First-principles data

Compound & Space group & Method & Result \\
\hline
CaCo$_{2}$AsN & No. 63 & r²SCAN & shear modulus of elasticity 66.8 GPa; Young modulus 167 GPa; lateral contraction ratio ν 0.25; density ρ 6.02 g/cm³; bulk modulus 112 GPa; universal anisotropy index A^U 0.12 \\
CaCoIrSi$_{2}$ & No. 119 & r²SCAN & shear modulus of elasticity 91.8 GPa; Young modulus 225 GPa; lateral contraction ratio ν 0.22; density ρ 7.30 g/cm³; bulk modulus 133 GPa; universal anisotropy index A^U 0.14 \\
InMoO3 & R3c & r²SCAN+U & shear modulus of elasticity 69 GPa \\
C$_{12}$H$_{10}$Eu$_{2}$O$_{16}$ & No. 2 & r²SCAN+rVV10 & shear modulus of elasticity 20.7 GPa; Young modulus 53.8 GPa; lateral contraction ratio ν 0.30; density ρ 2.95 g/cm³; bulk modulus 35.9 GPa; universal anisotropy index A^U 4.1 \\
Ba$_{3}$Sr$_{4}$Gd$_{3}$Y$_{3}$PtTe$_{12}$ & No. 146 & r²SCAN & shear modulus of elasticity 22 GPa; Young modulus 53 GPa \\
BiGaTe & Pm & r²SCAN+rVV10 & shear modulus of elasticity 11.6 GPa; Young modulus 29.5 GPa; lateral contraction ratio ν 0.28; density ρ 6.47 g/cm³; bulk modulus 20.3 GPa; universal anisotropy index A^U 2.9 \\
Sc2N & R-3m & r²SCAN & shear modulus of elasticity 56 GPa; Young modulus 143 GPa \\
CaTi$_{2}$O$_{5}$ & No. 63 & r²SCAN & shear modulus of elasticity 53.2 GPa; Young modulus 143 GPa; lateral contraction ratio ν 0.34; density ρ 3.56 g/cm³; bulk modulus 145 GPa; universal anisotropy index A^U 0.97 \\